Simulation summary

Rb2CaMgAs2 (P-4m2) was studied in rVV10, where its cell volume V (Z = 1) equals 189.7 Å³. Within r²SCAN, Rb2Li2Zn2TeS3 (C2) is found to have a cell volume V of 478.1 Å³ and a number of formula units Z of 2. Within r²SCAN, Ca2Au3Ga2 (Cmcm) is found to have a cell volume V (Z = 4) of 599.5 Å³. Within r2SCAN+U, BaCoCr2O8 (C2/m) is found to have a cell volume V (Z = 2) of 368.9 Å³. Within PBEsol, Sn2SeTe (P4/mmm) is found to have a cell volume V of 114.7 Å³ and a number of atoms in the cell of 4. Within r²SCAN, Ta3Pt2 (Fmmm) is found to have a cell volume V of 339.1 Å³ and a number of formula units Z of 4. MgAl2SiN4 (P21) was studied in r²SCAN, where its cell volume V equals 168.0 Å³ and its number of atoms in the cell equals 16. Na2SiN2 (C2/m) was studied in SevenNet-0 (machine-learned potential) (remark: doubtful), where its cell volume V equals 153.3 Å³ and its number of formula units Z equals 2. Within PET-MAD-S 1.6 (machine-learned potential), half-Heusler lithium zinc phosphide is found to have a cell volume V of 186.2 Å³ and a number of formula units Z of 4. Within PBEsol, InNbPt2 (P4/mmm) is found to have a cell volume V (Z = 1) of 66.39 Å³. Within r2SCAN+rVV10, RbAuPSeS2 (C2/m) is found to have a cell volume V of 618.7 Å³ and a number of formula units Z of 4. Within r2SCAN+rVV10, CsRbSiSe3 (C2/m) is found to have a cell volume V of 828.5 Å³ and a number of formula units Z of 4. Within rev-vdW-DF2, PbSiPAs (R3m) is found to have a cell volume V (hexagonal axes, Z = 3) of 281.2 Å³. Within r²SCAN, NaB12CP (Ima2) is found to have a cell volume V of 483.6 Å³, a number of formula units Z of 4 and a volume per atom of 8.060 Å³. Within PET-MAD-S 1.6 (machine-learned potential), CsPbBrCl2 perovskite (P4/mmm) is found to have a cell volume V (Z = 1) of 191.6 Å³. NiCu3Ag2 (P-3m1) was studied in EAM (force field), where its cell volume V (6 atoms) equals 83.58 Å³.